Calculated properties

rMS-RPBEl run on Mg4Li3Ge (magnesium lithium germanide) (R-3m, No. 166) finished: unit cell volume (hexagonal axes) = 475.4 Å³, number of formula units Z = 3, volume per atom = 19.81 Å³
DFT-r2SCAN run on SrBaGeAs2 (P2_1, No. 4) finished: unit cell volume (20 atoms) = 599.2 Å³, volume per atom = 29.96 Å³